DFT results

1. ZrPdZnAl (F-43m): r2SCAN imaginary part of the interband dielectric function at 0.5 eV 0.42, imaginary part of the interband dielectric function at 0.75 eV 2.1, imaginary part of the interband dielectric function at 1 eV 10, imaginary part of the interband dielectric function at 1.25 eV 20, imaginary part of the interband dielectric function at 1.5 eV 25, imaginary part of the interband dielectric function at 2 eV 14
2. NbRuGa (P63/mmc): r2SCAN imaginary part of the interband dielectric function at 3 eV 15, imaginary part of the interband dielectric function at 5 eV 12
3. PuRu$_{3}$C (Pm-3m): r2SCAN imaginary part of the interband dielectric function at 0.5 eV 50, imaginary part of the interband dielectric function at 0.75 eV 48, imaginary part of the interband dielectric function at 1 eV 30, imaginary part of the interband dielectric function at 1.25 eV 20, imaginary part of the interband dielectric function at 1.5 eV 18, imaginary part of the interband dielectric function at 2 eV 27
4. LaScRhSi$_{2}$ (I-4m2): r2SCAN imaginary part of the interband dielectric function at 0.5 eV 34, imaginary part of the interband dielectric function at 0.75 eV 29, imaginary part of the interband dielectric function at 1 eV 22, imaginary part of the interband dielectric function at 1.25 eV 13, imaginary part of the interband dielectric function at 1.5 eV 14, imaginary part of the interband dielectric function at 2 eV 25
5. PdGe$_{4}$ (P4/nbm): r²SCAN+rVV10 imaginary part of the interband dielectric function at 3 eV 15, imaginary part of the interband dielectric function at 5 eV 7.5
6. Mg$_{4}$PdAl (I422): r2SCAN imaginary part of the interband dielectric function at 3 eV 7.1, imaginary part of the interband dielectric function at 5 eV 2.5
7. Y$_{3}$Ir$_{3}$Si (C2/m): r2SCAN imaginary part of the interband dielectric function at 0.5 eV 55, imaginary part of the interband dielectric function at 0.75 eV 38, imaginary part of the interband dielectric function at 1 eV 32, imaginary part of the interband dielectric function at 1.25 eV 31, imaginary part of the interband dielectric function at 1.5 eV 28, imaginary part of the interband dielectric function at 2 eV 23
8. Ru$_{6}$Al$_{5}$As (Immm): r2SCAN imaginary part of the interband dielectric function at 3 eV 15, imaginary part of the interband dielectric function at 5 eV 5.9
9. ScTi2Ir9 (P4/mmm): r2SCAN imaginary part of the interband dielectric function at 3 eV 31, imaginary part of the interband dielectric function at 5 eV 9.3
10. Sc$_{2}$HfPd (P4/mmm): r2SCAN imaginary part of the interband dielectric function at 3 eV 8.7, imaginary part of the interband dielectric function at 5 eV 9.7
11. Pt$_{6}$AgZn (P4/mmm): r2SCAN imaginary part of the interband dielectric function at 0.5 eV 92, imaginary part of the interband dielectric function at 0.75 eV 75, imaginary part of the interband dielectric function at 1 eV 63, imaginary part of the interband dielectric function at 1.25 eV 29, imaginary part of the interband dielectric function at 1.5 eV 28, imaginary part of the interband dielectric function at 2 eV 21
12. Ba$_{2}$Pd$_{6}$SiSb (R-3m): r2SCAN imaginary part of the interband dielectric function at 0.5 eV 20, imaginary part of the interband dielectric function at 0.75 eV 29, imaginary part of the interband dielectric function at 1 eV 28, imaginary part of the interband dielectric function at 1.25 eV 12, imaginary part of the interband dielectric function at 1.5 eV 17, imaginary part of the interband dielectric function at 2 eV 14
13. Ba$_{2}$NiPdZn$_{6}$ (Fm-3m): r2SCAN imaginary part of the interband dielectric function at 3 eV 10, imaginary part of the interband dielectric function at 5 eV 5.9
14. HfZr$_{6}$Zn$_{5}$ (Immm): r2SCAN imaginary part of the interband dielectric function at 3 eV 15, imaginary part of the interband dielectric function at 5 eV 7.5
15. Ti$_{4}$IrZn (P4/mmm): r2SCAN imaginary part of the interband dielectric function at 3 eV 14, imaginary part of the interband dielectric function at 5 eV 9.2
16. ZrMoSi (I4/mmm): r2SCAN imaginary part of the interband dielectric function at 0.5 eV 50, imaginary part of the interband dielectric function at 0.75 eV 42, imaginary part of the interband dielectric function at 1 eV 36, imaginary part of the interband dielectric function at 1.25 eV 34, imaginary part of the interband dielectric function at 1.5 eV 32, imaginary part of the interband dielectric function at 2 eV 25
17. Nb$_{2}$Pd$_{8}$In (C2/m): r2SCAN imaginary part of the interband dielectric function at 3 eV 21, imaginary part of the interband dielectric function at 5 eV 7.6
18. Sr2Pd3 (Immm): r2SCAN imaginary part of the interband dielectric function at 3 eV 9.9, imaginary part of the interband dielectric function at 5 eV 4.8
19. Sr$_{2}$Au$_{2}$Ga$_{3}$ (C2/m): r2SCAN imaginary part of the interband dielectric function at 3 eV 7.9, imaginary part of the interband dielectric function at 5 eV 5.4
20. arsenopyrite-type CoSb$_{2}$: r2SCAN imaginary part of the interband dielectric function at 3 eV 31, imaginary part of the interband dielectric function at 5 eV 9.9
21. Mn2CoAl3 (P4/mmm): r2SCAN imaginary part of the interband dielectric function at 0.5 eV 97, imaginary part of the interband dielectric function at 0.75 eV 56, imaginary part of the interband dielectric function at 1 eV 30, imaginary part of the interband dielectric function at 1.25 eV 26, imaginary part of the interband dielectric function at 1.5 eV 22, imaginary part of the interband dielectric function at 2 eV 17
22. HfRhZn$_{11}$ (C2/m): r2SCAN imaginary part of the interband dielectric function at 0.5 eV 107, imaginary part of the interband dielectric function at 0.75 eV 70, imaginary part of the interband dielectric function at 1 eV 49, imaginary part of the interband dielectric function at 1.25 eV 33, imaginary part of the interband dielectric function at 1.5 eV 25, imaginary part of the interband dielectric function at 2 eV 18
23. Pd$_{5}$PtZn$_{6}$ (Immm): r2SCAN imaginary part of the interband dielectric function at 0.5 eV 58, imaginary part of the interband dielectric function at 0.75 eV 21, imaginary part of the interband dielectric function at 1 eV 13, imaginary part of the interband dielectric function at 1.25 eV 9.8, imaginary part of the interband dielectric function at 1.5 eV 8.8, imaginary part of the interband dielectric function at 2 eV 8.6
24. La2Ir2Cu (C2/c): r2SCAN imaginary part of the interband dielectric function at 3 eV 17, imaginary part of the interband dielectric function at 5 eV 9.2